DFT results

1. MnRh2H (Pnma): r²SCAN total magnetic moment 0.00 μB/formula unit
2. Li4Co5SnO12 (#12): r2SCAN+U total spin moment per formula unit 0.00 μB
3. MgMn2Te3 (#164): GGA-PBE magnetic moment 0.00 μB per formula unit
4. LaDyO3 (lanthanum dysprosium oxide) (#62): r2SCAN+rVV10 (remark: 4f moments left out) magnetic moment 0.00 μB per formula unit